## CaAu₈Ga₂ in C2/m
r2SCAN results
free-carrier plasma frequency: 5.27 eV
Fermi-surface rms average of vF: 8.76 ×10⁵ m/s
interconnect figure of merit ρλ: 16.7 ×10⁻¹⁶ Ω m²
min. plasma freq.: 4.79 eV
largest principal value of ωp: 5.69 eV
figure of merit ρλ along the optimal transport axis: 14.7 ×10⁻¹⁶ Ω m²

## Zr₆Pd₇Ga₁₆ in Fm3̄m
r2SCAN results
unscreened free-electron (Drude) plasma energy: 2.76 eV
lowest-energy plasmon: 15.69 eV
solar absorptance at zero transmittance: 43 %
daylight transmittance of a 10 nm film: 18 %
⟨ε2^inter⟩ (800–2500 nm): 33

## AuIn₂BiSe₂ in I4̄m2
HSE06 results
density of states N(E) averaged over approximately EF ± 0.2 eV: 0.045 states/eV per atom

## Li2Sc2NiPdPb2 in P-4m2
r2SCAN results
conduction-band effective mass: 1.10 m0

## Fr₅BrF₄ in C2/m
r²SCAN+rVV10 results
E_above_hull: 50 meV/atom
mass density: 6.56 g/cm^3
formation energy with SOC: -2.616 eV atom⁻¹

## Au4SnP10 in R3m
r2SCAN results
calculated electronic band gap: 0.00 eV

## (010) CaLaAgSe₃ surface in P2₁/m, 8.3 Å slab
r2SCAN results
surface electron affinity (EA): 3.58 eV

## Sr₂PbSe₃ in Immm
r²SCAN+rVV10 results
principal component of the electric field gradient at the strontium site: -0.46 ×10²¹ V/m²
Sr quadrupolar asymmetry parameter ηQ: 0.08
Sr NQCC (absolute value): 3.42 MHz
highest NQR transition frequency for Sr: 0.570 MHz
principal component of the electric field gradient at the lead site: -2.68 ×10²¹ V/m²
Pb quadrupolar asymmetry parameter ηQ: 0.23

## YGa2Sb in P4/mmm
r2SCAN results
Y 4d PDOS at EF (states/eV/Y atom): 0.32
Ga 4s PDOS at EF (states/eV/Ga atom): 0.057
Ga 4p PDOS at EF (states/eV/Ga atom): 0.21
Sb 5s PDOS at EF (states/eV/Sb atom): 0.035
Sb 5p PDOS at EF (states/eV/Sb atom): 0.18

## AgInTeSe in Pna2₁
r²SCAN+rVV10 results
magnetic moment per atom: 0.00 μB per atom

## PdAu3In3Sn3 in P3m1
r2SCAN results
unscreened free-electron (Drude) plasma energy: 6.06 eV
smallest principal Drude plasma energy ħω_p: 3.96 eV
lowest-energy plasmon: 12.24 eV
−ε1/ε2 at 633 nm: 0.67
solar absorptance at zero transmittance: 25 %
daylight transmittance of a 10 nm film: 17 %

## LaYNi₄In₂ in Pmm2
r2SCAN results
La 5d PDOS at EF (states/eV/La atom): 0.46
La 4f PDOS at EF (states/eV/La atom): 0.058
Y 4d PDOS at EF (states/eV/Y atom): 0.38
Ni 3d PDOS at EF (states/eV/Ni atom): 0.43
In 5s PDOS at EF (states/eV/In atom): 0.038
In 5p PDOS at EF (states/eV/In atom): 0.32